r2SCAN+D3(BJ) gives PHF2 (space group P212121) a unit cell volume of 195.1 Å³ and a number of formula units Z of 4. r2SCAN meta-GGA predicts that CaCoZr₂O₆ (space group R-3, #148) has a unit cell volume (hexagonal axes) of 756.0 Å³, a number of atoms in the cell of 60 and a volume per atom of 12.60 Å³. SCAN predicts that Al₂NP (space group P3m1, #156) has a unit cell volume (4 atoms) of 59.51 Å³. r2SCAN meta-GGA predicts that Cu5Cd2Al (space group I4/mmm) has a unit cell volume of 222.2 Å³ and a number of atoms in the cell of 16. r2SCAN meta-GGA predicts that Ba₂Ta₂O₇ (space group Imma, #74) has a unit cell volume of 653.7 Å³ and a number of formula units Z of 4. r2SCAN meta-GGA predicts that Ti₄NbCN₄ (space group I4/mmm, #139) has a unit cell volume of 197.8 Å³ and a number of atoms in the cell of 20. r2SCAN meta-GGA predicts that Sr₃PtAl₂InGe₂ (space group Amm2, #38) has a unit cell volume (18 atoms) of 425.8 Å³ and a volume per atom of 23.66 Å³. N12 gives BaSr3Ni4Si4 (space group I4mm) a unit cell volume (24 atoms) of 556.6 Å³. SG4 predicts that hexagonal tungsten mononitride (space group P-6m2, #187) has a unit cell volume of 20.15 Å³ and a number of atoms in the cell of 2. HSE06 hybrid DFT gives MgLi₂PbS₄ (space group I-42m, #121) a unit cell volume (16 atoms) of 362.1 Å³ and a volume per atom of 22.63 Å³. r2SCAN meta-GGA predicts that Hf₅Ge₃ (space group P6₃/mcm, #193) has a unit cell volume of 303.3 Å³ and a number of atoms in the cell of 16. PET-OMat-S (machine-learned potential) predicts that NbFe₃Te₄ (space group P-43m, #215) has a unit cell volume of 210.4 Å³ and a number of atoms in the cell of 8. r2SCAN meta-GGA gives FeAsSe (space group P21/c) a unit cell volume of 188.2 Å³ and a number of atoms in the cell of 12. GGA-PBE predicts that cuprous aluminate (space group P4mm, #99) has a unit cell volume (Z = 1) of 44.22 Å³. PET-MAD-S 1.6 (machine-learned potential) gives SrZnCl4 (space group I41/a) a unit cell volume (Z = 4) of 609.0 Å³. PBE+rVV10L predicts that Ru3Co (space group Imm2) has a unit cell volume of 102.8 Å³ and a number of formula units Z of 2.